DFT results

[r2SCAN+rVV10 with HSE06 band edges] Ta2Se–monolayer PbI2 interface (remark: this method failed a lab check: a barrier's change between two contacts, against spectra): Schottky barrier Φp = 2.93 eV
[r2SCAN with HSE06 band edges] Ga3Mg/amorphous SiO2 stack (remark: a learned potential made the glass; doubtful): Schottky barrier Φp = 5.584 eV
[r2SCAN with HSE06 band edges] largely disordered PbW on amorphous ZrO2 with 4.5 O/nm² between them (remark: a learned potential made the glass; doubtful): Schottky barrier Φp = 3.503 eV
[r2SCAN with HSE06 band edges] largely disordered CdTc/amorphous HfO2 stack, with 2 O/nm² at the interface (remark: a learned potential made the glass; doubtful): Schottky barrier Φp = 3.594 eV
[r2SCAN with hybrid band edges] amorphous Ta0.9Zr0.1O2.45/GaN gate stack (remark: a learned potential made the glass): valence band discontinuity (hole barrier) = 1.271 eV
[r2SCAN with HSE06 band edges] crystalline W3Tc on amorphous HfO2 with 2 O/nm² between them (remark: a learned potential made the glass; doubtful): Schottky barrier Φp = 3.84 eV
[r2SCAN with HSE06 band edges] Ag3Cr/amorphous SiO2 stack (remark: a learned potential made the glass; doubtful): Schottky barrier Φp = 5.20 eV
[r2SCAN+rVV10 with HSE06 band edges] Ag(100)–monolayer BiOBr interface (remark: this method failed a lab check: a barrier's change between two contacts, against spectra): Schottky barrier Φp = 3.59 eV
[r2SCAN with hybrid band edges] amorphous SrTiO3/4H-SiC gate stack (remark: a learned potential made the glass): valence band discontinuity (hole barrier) = 2.592 eV
[r2SCAN with HSE06 band edges] Co3In/amorphous Al2O3 stack (remark: a learned potential made the glass; doubtful): Schottky barrier Φp = 4.218 eV
[r2SCAN+rVV10 with HSE06 band edges] film of rhombohedral Ni3C(01-12) on orthorhombic SnS(100) (remark: this method failed a lab check: a barrier's change between two metals on one substrate): Schottky barrier Φp = 0.92 eV
[r2SCAN with HSE06 band edges] BeSi3/amorphous Al2O3 stack (remark: a learned potential made the glass; doubtful): Schottky barrier Φp = 4.60 eV